TlAgCu2F8 in I422; r2SCAN; separation of the two highest valence bands in the VBM spin channel 0.00 eV
C16H20FeN14S2 in P-1, triclinic; r2SCAN+rVV10; single-crystal elastic constant C24 -0.3 GPa; single-crystal elastic constant C25 -2.5 GPa; single-crystal elastic constant C26 2.6 GPa; single-crystal elastic constant C34 -8.8 GPa; single-crystal elastic constant C35 -6.1 GPa; single-crystal elastic constant C36 4.3 GPa
Co3U2Si in P6_3/mmc, hexagonal, (0001) biaxial strain, ε = +2.4%; PBEsol; volume 14 Å3/atom
Al7Pt4Ca3 in C2/m, monoclinic; r2SCAN; ε1 at 633 nm -11; imaginary part of the dielectric constant at a wavelength of 633 nm 17
Ca2HgZnS4 in I-4; r2SCAN; magnetization M 0.0 μB/atom
TiBa2Si2O8 in P4bm, tetragonal, V(Ba) center; r2SCAN with HSE06 band edges (remark: further charges may be stable); 0–0 transition energy for electron capture starting from charge state -1 3.87 eV; reorganization energy for electron capture by the q = -1 defect 1.40 eV; mean phonon energy of the q → q − 1 electron-capture transition with q = -1 76 meV; lower bound on the HR factor for electron capture at charge -1 18.3; classical barrier for electron capture by multiphonon emission at a center of charge -1 1.09 eV; PL band maximum ħω_max for radiative capture of a CBM electron in charge state -1 2.47 eV
C6H4ClNO2 in P1, triclinic, under 4 GPa pressure; PBEsol+D3(BJ); calculated direct band gap 3.145 eV
Nb12WAl3 in Pmmm; r2SCAN; single-crystal elastic constant C44 57.1 GPa; single-crystal elastic constant C55 38.5 GPa; single-crystal elastic constant C66 54.1 GPa